First-principles data

[r2SCAN meta-GGA] Ca3Ga2Ge4O14 (C2): stiffness matrix element C11 = 158 GPa, stiffness matrix element C12 = 95.1 GPa, stiffness matrix element C13 = 83.8 GPa, stiffness matrix element C22 = 161 GPa, stiffness matrix element C23 = 73.9 GPa, stiffness matrix element C33 = 242 GPa
[r2SCAN+U] Ba2Ni(OH)6 (P21/c): stiffness matrix element C11 = 55.1 GPa, stiffness matrix element C12 = 38.9 GPa, stiffness matrix element C13 = 41.5 GPa, stiffness matrix element C22 = 50.4 GPa, stiffness matrix element C23 = 30.4 GPa, stiffness matrix element C33 = 76.0 GPa
[r2SCAN+rVV10] C15H11AgCl3N5O3 (P-1): stiffness matrix element C11 = 19.6 GPa, stiffness matrix element C12 = 15.2 GPa, stiffness matrix element C13 = 21.1 GPa, stiffness matrix element C22 = 42.8 GPa, stiffness matrix element C23 = 20.4 GPa, stiffness matrix element C33 = 47.8 GPa
[r2SCAN meta-GGA] ScTaNb2C4 (P2/m): stiffness matrix element C11 = 555 GPa, stiffness matrix element C12 = 135 GPa, stiffness matrix element C13 = 157 GPa, stiffness matrix element C22 = 558 GPa, stiffness matrix element C23 = 157 GPa, stiffness matrix element C33 = 531 GPa
[r2SCAN+U] Ti9O17 (P-1): stiffness matrix element C45 = 10.8 GPa, stiffness matrix element C46 = 14.4 GPa, stiffness matrix element C56 = -15.9 GPa
[r2SCAN+rVV10] BaF12P2 (P1): stiffness matrix element C45 = 0.3 GPa, stiffness matrix element C46 = 1.0 GPa, stiffness matrix element C56 = 0.9 GPa
[r2SCAN+rVV10] CdK6Te4 (P63mc): stiffness matrix element C11 = 33.1 GPa, stiffness matrix element C12 = 15.4 GPa, stiffness matrix element C13 = 12.6 GPa, stiffness matrix element C33 = 13.6 GPa, stiffness matrix element C44 = 8.4 GPa
[r2SCAN meta-GGA] Ni2Sc3Zn3 (P-62m): stiffness matrix element C11 = 142 GPa, stiffness matrix element C12 = 71.9 GPa, stiffness matrix element C13 = 77.6 GPa, stiffness matrix element C33 = 119 GPa, stiffness matrix element C44 = 35.4 GPa
[r2SCAN meta-GGA] Lu5Y3O12 (I212121): stiffness matrix element C11 = 238 GPa, stiffness matrix element C12 = 119 GPa, stiffness matrix element C13 = 119 GPa, stiffness matrix element C22 = 239 GPa, stiffness matrix element C23 = 119 GPa, stiffness matrix element C33 = 239 GPa
[r2SCAN meta-GGA] ScCu12 (I4/mmm): stiffness matrix element C11 = 243 GPa, stiffness matrix element C12 = 91.1 GPa, stiffness matrix element C13 = 104 GPa, stiffness matrix element C33 = 222 GPa, stiffness matrix element C44 = 45.0 GPa, stiffness matrix element C66 = 34.9 GPa
[r2SCAN meta-GGA] MnV2S4 (C2/m): stiffness matrix element C44 = 59.2 GPa, stiffness matrix element C55 = 50.0 GPa, stiffness matrix element C66 = 34.8 GPa, stiffness matrix element C15 = -8.1 GPa, stiffness matrix element C25 = 0.1 GPa, stiffness matrix element C35 = -10.1 GPa
[r2SCAN meta-GGA] Na4MgGe2Se6 (C2): stiffness matrix element C46 = 2.5 GPa